Calculated properties

Task: estimate the r2SCAN+rVV10 result for cubic Ba4Bi3 (space group I-43d, No. 220).
Answer: quadrupole coupling size (Bi) 57.7 MHz and highest NQR line (Bi) 9.62 MHz

Q: What does r2SCAN+rVV10 give for orthorhombic BaGeP (space group Pmma, No. 51)?
A: The quadrupole coupling size (Ge) is 73.7 MHz, the highest NQR line (Ge) is 12.2 MHz, the field gradient Vzz (P) is 5.02 ×10²¹ V/m² and the field gradient's asymmetry (P) is 0.80.

Q: What does DFT-r2SCAN give for trigonal NbNiP8 (space group P-31c, No. 163)?
A: The quadrupole coupling size (Ni) is 0.927 MHz and the highest NQR line (Ni) is 0.463 MHz.

Q: What does r2SCAN+rVV10 give for orthorhombic Cs2NaTlSb2 (space group Ibam, No. 72)?
A: The quadrupole coupling size (Sb) is 374 MHz and the highest NQR line (Sb) is 112 MHz.

Q: What does DFT-r2SCAN give for orthorhombic lithium caesium sulphate (CsLiSO4) (space group Pnma, No. 62)?
A: The quadrupole coupling size (Li) is 0.038 MHz, the highest NQR line (Li) is 0.021 MHz, the field gradient Vzz (S) is -0.14 ×10²¹ V/m², the field gradient's asymmetry (S) is 0.86, the quadrupole coupling size (S) is 0.234 MHz and the highest NQR line (S) is 0.131 MHz.

Task: estimate the DFT-r2SCAN result for Ca2PtAl3 (space group R-3m).
Answer: quadrupole coupling size (Al) 3.21 MHz and highest NQR line (Al) 0.904 MHz

Q: What does DFT-r2SCAN give for tetragonal MgTi2Co2 (space group P4/mbm, No. 127)?
A: The quadrupole coupling size (Ti) is 20.1 MHz, the highest NQR line (Ti) is 4.27 MHz, the field gradient Vzz (Co) is 2.42 ×10²¹ V/m², the field gradient's asymmetry (Co) is 0.70, the quadrupole coupling size (Co) is 24.6 MHz and the highest NQR line (Co) is 5.00 MHz.

Q: What does r2SCAN+rVV10 give for La2IrS (space group R-3m)?
A: The quadrupole coupling size (S) is 0.133 MHz and the highest NQR line (S) is 0.067 MHz.

Q: What does DFT-r2SCAN give for Ti3CrCo2 (space group Cmmm)?
A: The quadrupole coupling size (Co) is 13.8 MHz and the highest NQR line (Co) is 2.96 MHz.

Q: What does DFT-r2SCAN give for tetragonal V2Ir3Al (space group P4/mmm, No. 123)?
A: The quadrupole coupling size (Al) is 1.49 MHz and the highest NQR line (Al) is 0.448 MHz.

Task: estimate the DFT-r2SCAN result for tetragonal Sr2MgIn3Sn4 (space group P-4m2, No. 115).
Answer: quadrupole coupling size (Mg) 0.795 MHz and highest NQR line (Mg) 0.239 MHz

Q: What does DFT-r2SCAN give for tetragonal ScIr4ZnGa2 (space group P4/mmm, No. 123)?
A: The quadrupole coupling size (Zn) is 0.218 MHz and the highest NQR line (Zn) is 0.065 MHz.

Q: What does DFT-r2SCAN give for tetragonal Sr2Ir3InGa4 (space group P-4m2, No. 115)?
A: The quadrupole coupling size (In) is 34.7 MHz and the highest NQR line (In) is 5.79 MHz.

Task: estimate the DFT-r2SCAN result for trigonal CaCrTeO6 (space group P-31c, No. 163).
Answer: quadrupole coupling size (Cr) 29.9 MHz, highest NQR line (Cr) 14.9 MHz, field gradient Vzz (Te) 11.5 ×10²¹ V/m², field gradient's asymmetry (Te) 0.15, field gradient Vzz (O) 9.79 ×10²¹ V/m² and field gradient's asymmetry (O) 0.78

Q: What does DFT-r2SCAN give for orthorhombic MgZr2In3 (space group Cmmm, No. 65)?
A: The quadrupole coupling size (Zr) is 16.2 MHz and the highest NQR line (Zr) is 4.80 MHz.

Task: estimate the r2SCAN+rVV10 result for Rb2NaInP2 (space group Ibam).
Answer: quadrupole coupling size (Na) 2.46 MHz, highest NQR line (Na) 1.24 MHz, field gradient Vzz (In) -0.72 ×10²¹ V/m², field gradient's asymmetry (In) 0.01, quadrupole coupling size (In) 13.5 MHz and highest NQR line (In) 2.24 MHz